Simulation summary

## rhombohedral titanium diselenide (TiSe2) (#160)
DFT (LDA) results
unit cell volume (hexagonal axes): 181.7 Å³
number of atoms in the cell: 9

## monoclinic KCa8Mn15Sb16 (#8)
r2SCAN+rVV10 results
unit cell volume: 2128 Å³
number of atoms in the cell: 80
volume per atom: 26.60 Å³

## monoclinic HfSn3O8 (#10)
DFT-r2SCAN results
unit cell volume: 146.6 Å³
number of formula units Z: 1
volume per atom: 12.22 Å³

## tetragonal W2MoPt (#123)
DFT-PBEsol results
unit cell volume: 61.18 Å³
number of formula units Z: 1
volume per atom: 15.30 Å³

## rhombohedral KPdF6 (#166)
DFT-PBEsol results
unit cell volume (hexagonal axes): 350.5 Å³
number of formula units Z: 3

## monoclinic Ge4Se3Te (#6)
r2SCAN+rVV10 results
unit cell volume (8 atoms): 198.7 Å³

## orthorhombic hafnium oxynitrate (HfO(NO3)2) (#71)
r2SCAN+rVV10 results
unit cell volume: 268.2 Å³
number of atoms in the cell: 20

## spinel Y2CdSe4 (#227)
DFT-PBEsol results
unit cell volume (56 atoms): 1569 Å³